Calculated properties

Task: estimate the r2SCAN meta-GGA result for YMg6Ag6 in Immm, #71.
Answer: Y 4d orbital occupancy per atom 2.4, barycentre of the filled part of the Y 4d band referenced to the Fermi energy -1.48 eV, Ag 4d orbital occupancy per atom 9.9 and barycentre of the filled part of the Ag 4d band referenced to the Fermi energy -5.16 eV

Q: What does WC give for Cs2CaO2 in P-3m1, #164?
A: The calculated electronic band gap is 1.66 eV.

Task: estimate the r2SCAN+rVV10 result for GaZrO4 in C2/m, #12.
Answer: maximum on-site magnetic moment 0.56 μ_B, magnetic polarization J 0.00 T and energy of the lowest non-ferromagnetic order relative to the ferromagnetic state -11 meV per magnetic atom

Q: What does r2SCAN meta-GGA give for NiAuZn2 in I4/mmm?
A: The position of the reflectivity dip is 520 nm and the reflectivity at the dip is 47 %.

Task: estimate the r2SCAN+SOC result for 1T-ZrTe2 in P-3m1 (remark: The undoped crystal's own electrons and holes change the coefficient by 10 μV/K or more up to 10²⁰ per cm³ at 300 K, up to 10²¹ at 600 K and up to 10²¹ at 900 K, and the second set's often at heavier doping and lower temperature too. Those values, of which some even have their sign reversed, hang on the overlap, and on giving electrons and holes the same relaxation time. r2SCAN can close a real gap. HSE06 gives these bands no gap).
Answer: undoped electrical conductivity over relaxation time at 300 K 74 ×10¹⁸ per Ω m s, undoped electrical conductivity over relaxation time at 600 K 77 ×10¹⁸ per Ω m s and undoped electrical conductivity over relaxation time at 900 K 81 ×10¹⁸ per Ω m s

Q: What does r2SCAN+rVV10 give for Sc2SnTe4 in C2/m?
A: The Pugh ratio (K/G) is 1.87, the longitudinal acoustic velocity is 3.55 km/s, the shear-wave speed cs is 1.98 km/s, the average acoustic velocity is 2.21 km/s, the Debye temp. is 207 K and the κph,min is 0.42 W/(m·K).

Task: estimate the r2SCAN+rVV10 shifted to the HSE06 gap result for RbBiH2F8 in P-1.
Answer: principal refractive index at 589 nm (41° from a) 1.46, refractive index at 589 nm at 41° to the c axis 1.48 and refractive index at 589 nm in a direction 43° from the b axis 1.51

Q: What does HSE06 with spin-orbit coupling give for GeSiSe3 in C2/m, #12?
A: The conduction-band density of states mass md* on the n-type side is 0.62 m_0 and the calculated excess of the smallest direct bandgap over the fundamental bandgap is 0.03 eV.

Q: What does r2SCAN meta-GGA give for Sr2Pd6Bi in C2/m, #12 (remark: metallic, and in good metals electrons carry most of the heat)?
A: The Pugh ratio (K/G) is 3.83, the longitudinal acoustic velocity is 3.66 km/s, the shear-wave speed cs is 1.61 km/s, the average acoustic velocity is 1.82 km/s, the Debye temp. is 197 K and the κph,min is 0.51 W/(m·K).

Task: estimate the r2SCAN meta-GGA result for Ba2Ca3Si2N6 in C2/m, #12.
Answer: shear modulus μ 38 GPa and elastic modulus 100 GPa

Q: What does r2SCAN meta-GGA give for the oxygen–hydrogen complex (O_{C}–H_{i}) in 3C-carborundum?
A: The (+3/+1) CTL above the VBM is -0.01 eV.

Task: estimate the HSE06 hybrid DFT result for CsNa2SbSe4 in I-42m, #121 (+1.6% uniaxial deformation along [100]).
Answer: CBM effective mass 0.80 m_0

Q: What does r2SCAN+rVV10 give for C10H6CoN6NaO8 in P-1, #2?
A: The electron effective mass me* at 3° to [111] is 4.5 m_0 and the electron effective mass me* at 14° to [11−1] is 11 m_0.

Task: estimate the r2SCAN meta-GGA result for In4GeS4 in Pa-3, #205 (evaluated at temperature T = 300 K).
Answer: median mean free path of heat-carrying phonons 260 nm, κ-weighted median phonon speed 2.0 km/s and median relaxation time τ of the heat carriers 96 ps

Task: estimate the r2SCAN+D3(BJ) result for HfPtO4 in C2/m.
Answer: E_form -2.05 eV atom⁻¹

Q: What does r2SCAN+rVV10 give for Rh(SH)S in R3m, #160?
A: The CBM effective mass is 0.52 m_0.

Q: What does r2SCAN meta-GGA give for TiTaFe2 in P4/mmm?
A: The Vzz(Ti) is -0.40 ×10²¹ V/m², the electric field gradient asymmetry η at the titanium nucleus is 0.00, the magnitude of the Ti quadrupole coupling constant is 2.39 MHz, the highest pure quadrupole resonance frequency of titanium is 0.513 MHz, the Vzz(Ta) is 2.33 ×10²¹ V/m² and the electric field gradient asymmetry η at the tantalum nucleus is 0.00.

Task: estimate the r2SCAN+rVV10 result for ordered YTe0.8Se0.2 in I4/mmm, #139.
Answer: 11 component of the elastic stiffness tensor in Voigt notation 110 GPa, 12 component of the elastic stiffness tensor in Voigt notation 66.9 GPa, 13 component of the elastic stiffness tensor in Voigt notation 39.5 GPa, 33 component of the elastic stiffness tensor in Voigt notation 94.3 GPa, 44 component of the elastic stiffness tensor in Voigt notation 16.7 GPa and 66 component of the elastic stiffness tensor in Voigt notation 80.5 GPa

Task: estimate the MACE-MPA-0 (machine-learned potential) result for La2Rh3Pt in R-3m, #166.
Answer: compression modulus 134 GPa

Task: estimate the r2SCAN+U result for La4Cu3MoO12 in P21/m.
Answer: La 5d orbital occupancy per atom 1.1, La 5d-band center vs. VBM (occupied states) -2.61 eV, La 4f orbital occupancy per atom 0.2, La 4f-band center vs. VBM (occupied states) -1.41 eV, Cu 3d orbital occupancy per atom 9.2 and Cu 3d-band center vs. VBM (occupied states) -3.30 eV

Q: What does HSE06+SOC give for holes in the valence band of LaOS in Cmce, #64?
A: The Seebeck coefficient (1e+18 cm⁻³ doping, 600 K) is 614 μV/K, the Seebeck coefficient (1e+19 cm⁻³ doping, 600 K) is 415 μV/K, the Seebeck coefficient (1e+20 cm⁻³ doping, 600 K) is 218 μV/K and the Seebeck coefficient (1e+21 cm⁻³ doping, 600 K) is 48 μV/K.

Task: estimate the HSE06 hybrid DFT result for Fe substituting for Pd (site 2 of 2) in PtPd3Te8 in P-3m1 (1 in 9).
Answer: ΔE_sub 1.74 eV

Q: What does HSE06 hybrid DFT give for HfP2S7 in Fddd?
A: The calculated direct band gap is 2.76 eV, the calculated band gap with SOC is 2.68 eV and the calculated lowest direct energy gap with spin–orbit effects is 2.76 eV.

Q: What does r2SCAN+rVV10 with HSE06 band edges give for the selenium self-interstitial in ordered CdTe0.75Se0.25 in Pmm2, #25 (under the most favorable growth conditions for the defect)?
A: The defect formation energy with EF halfway between the VBM and CBM is 1.43 eV.